Simulation summary

| compound | space group | functional | result |
|---|---|---|---|
| Ag2SbAlSe4 | I-4 | HSE06 hybrid DFT | cell volume V 447.7 Å³; number of formula units Z 2 |
| SnO | P21/c | optB86b-vdW | cell volume V (8 atoms) 157.2 Å³ |
| Fe2Co2NiAl5 | R-3m | r2SCAN meta-GGA | cell volume V (hexagonal axes) 340.2 Å³; number of atoms in the cell 30 |
| cubic rhenium trioxide | - | r2SCAN+D3(BJ)-ATM | cell volume V (4 atoms) 52.47 Å³ |
| BiSb3S4Se2 | Cm | PET-OMat-S+D3(BJ) (machine-learned potential) | cell volume V (20 atoms) 505.0 Å³ |
| Na2Hf3ZrN6 | Cm | DFT (PBEsol) | cell volume V (24 atoms) 300.2 Å³ |
| Sb4As3Se | Pm | r2SCAN+rVV10 | cell volume V (Z = 1) 205.4 Å³ |
| In2GaAlAs4 | Pmm2 | PET-MAD-S 1.6+D3(BJ) (machine-learned potential) | cell volume V 201.1 Å³; number of formula units Z 1; volume per atom 25.14 Å³ |